According to r2SCAN+rVV10, yellow-phase CsSnI3 in Pnma has a distance to the convex hull of 0.0 meV/atom, a cohesion energy of 2.79 eV per atom, a theoretical density of 4.84 g/cc and a ΔE_f with SOC of -1.053 eV per atom.
At the HSE06 with spin–orbit coupling level, holes in orthorhombic ordered Sr0.5Ca1.5Sn in Pmc2_1 shows a thermopower at 600 K for a doping level of 1e+18 cm⁻³ of 478 uV/K, a thermopower at 600 K for a doping level of 1e+19 cm⁻³ of 326 uV/K, a thermopower at 600 K for a doping level of 1e+20 cm⁻³ of 148 uV/K and a thermopower at 600 K for a doping level of 1e+21 cm⁻³ of 40 uV/K.
According to r2SCAN+DMFT at 600 K with a fixed double counting, paramagnetic, trigonal cobalt aluminum silicide Co2AlSi2 in P-3m1 (double counting: fixed, bands: r2scan, kelvin: 600) has a gap in the paramagnetic DMFT spectral function of 0.0 eV, an effective mass enhancement from dynamical mean-field theory of 1.18, a DMFT-calculated electronic heat capacity coefficient per f.u. of 3.5 mJ/(mol K²), a largest screened local moment along one axis from paramagnetic DMFT of 0.05 Bohr magnetons and a highest DMFT-calculated instantaneous local moment along the quantization axis of 1.25 Bohr magnetons.
According to r2SCAN, the (331) surface of Cs2PtH6 in Fm-3m (ending in 2 H over Cs) has a surface energy of 0.17 J m-2.
At the r2SCAN level, orthorhombic AlCaSr2O4F in Fmmm shows a heat of formation of -3.38 eV per atom.
At the r2SCAN+rVV10 level, monoclinic GaSnO4N in Pc shows a maximum magnetic moment on an individual atom of 0.36 Bohr magnetons, a magnetic polarization J of 0.00 T and a lowest energy among non-FM spin configurations, referenced to FM of -68 meV per magnetic atom.
According to r2SCAN+rVV10, rhombohedral lanthanum iridium platinum telluride La8Ir3PtTe4 in R-3m has a plasma frequency ω_p of 3.37 eV, a √⟨v_F²⟩ of 4.04 ×10⁵ m/s, a resistivity–mean free path product (ρλ) of 18.9 ×10⁻¹⁶ Ω m², an ω_p,min of 3.29 eV, a maximum Drude plasma frequency of 3.52 eV and a resistivity–mean free path product along the best axis of 16.1 ×10⁻¹⁶ Ω m².
At the HSE06 level, CsCl2 in I4/mmm shows a calculated bandgap of 3.37 eV.
According to r2SCAN, tetragonal nickel copper germanide Ni15Cu4Ge in P4/mmm has a 3d orbital population per Ni atom (occupied states) of 8.9, an occupied Ni 3d band centre relative to E_F of -1.98 eV, a 3d orbital population per Cu atom (occupied states) of 9.7, an occupied Cu 3d band centre relative to E_F of -3.09 eV, a 4s orbital population per Ge atom (occupied states) of 1.5 and an occupied Ge 4s band centre relative to E_F of -9.99 eV.
According to SevenNet-l3i5 (machine-learned potential), tetragonal Ti-Cr compound Ti4Cr in I4/m has a lowest optical-branch frequency at the BZ center (negative for an imaginary mode) of 77.47 cm-1.
At the r2SCAN level, rhombohedral rubidium sodium tin chloride RbNaSn2Cl6 in R3 (with the lattice vectors of KNaSn2Cl6) shows a mean nearest-neighbour distance of 2.681 Å and an avg. NN distance at the Rb site (6 neighbors) of 3.285 Å.
According to r2SCAN, a random alloy of Cu0.254Ni0.746 in Fm-3m has a heat of formation of 0.04 eV per atom.
At the r2SCAN level, cubic Sr-Mg-Ir compound SrMg3Ir in Pm-3m shows a heat of formation of -0.25 eV per atom.
At the r2SCAN+D4 level, triclinic C32H34BO4N in P1 shows a shear modulus of 3 GPa and a Young's modulus of 8 GPa.
At the r2SCAN level, tetragonal ordered Mg0.5Cd0.5Te in P-4m2 (biaxial ε_∥ = +3%, (001) plane) shows a relative change in the (001) interplanar spacing of -4.244 %.
According to r2SCAN, Mg3WPd12 in P4/mmm has a zz component of the W electric-field-gradient tensor in its principal axis system of -1.10 ×10²¹ V/m² and an electric field gradient asymmetry η at the tungsten nucleus of 0.00.